| formula | symmetry | theory | remark | result |
|---|---|---|---|---|
| strontianite (SrCO3) | Pnma | r2SCAN | - | total spin moment per formula unit 0.00 μB |
| TiV5C4 | C2/m | r2SCAN | - | magnetic moment per formula unit 0.39 μB |
| Gd2CdSe4 | Fd-3m | r2SCAN+rVV10 | - | magnetic moment 0.00 μB per formula unit |
| CaPbMg7Si7F48 | R3 | r2SCAN | - | net moment per formula unit 0.00 μB |
| titanium arsenide | P-6m2 | TPSS | another spin order may be lower | total spin moment per formula unit 0.81 μB |
| KNaGeO3 | Pna2_1 | r2SCAN | - | total spin moment 0.00 μB per formula unit |
| silicon carbide | P2_1/c | r2SCAN | - | total magnetic moment per formula unit 0.00 μB |
| Sc3NbH8 | Pm-3m | r2SCAN | - | magnetic moment 0.00 μB/formula unit |
| Ti2Ni2RhIrGa2 | P-4m2 | r2SCAN | - | net magnetisation 0.00 μB per formula unit |
| Sc5NiPb3 | P6_3/mcm | r2SCAN | - | total magnetic moment 0.00 μB per formula unit |
| CuBO2 | I-42d | r2SCAN+U | - | magnetic moment 0.00 μB/formula unit |
| BaPrAlO4 | Fmm2 | r2SCAN | doubtful: the cell isn't fully relaxed; another spin order may be lower | total spin moment per formula unit 2.00 μB |
| Fe3OCl6 | Amm2 | r2SCAN+U+rVV10 | the magnetic order is undecided | magnetic moment per formula unit 4.0 μB |
| MgCdBe2S4 | P222_1 | r2SCAN | - | magnetic moment per formula unit 0.00 μB |
| GdCu | Pm-3m | HSE06 | other calculations of this phase find no net moment | total magnetic moment 7.28 μB/formula unit |
| La4Y3 | I4/mmm | r2SCAN | - | total spin moment 0.66 μB/formula unit |
| Ca2MoO4F | C2/m | r2SCAN+U | - | total spin moment 0.00 μB per formula unit |
| Ni19Ge12 | C2 | r2SCAN | - | total magnetic moment 0.00 μB/formula unit |
| Fe2AsCl | P4mm | LDA | another spin order may be lower | total magnetic moment 4.48 μB per formula unit |
| Zr4Cr3N7 | C2/m | AM05 | another spin order may be lower | net magnetic moment 7.14 μB/formula unit |
| Ba2LaVO6 | Cmc2_1 | PBE | - | M_tot per f.u. 0.00 μ_B |
| TaTe5 | Cmcm | vdW-DF3-opt2 | - | total magnetic moment 0.00 μB/formula unit |
| Li2Ca3S4 | C2/c | r2SCAN | - | total magnetic moment per formula unit 0.00 μB |
| La4BiTe3 | I4/mmm | r2SCAN+rVV10 | - | total spin moment 0.00 μB per formula unit |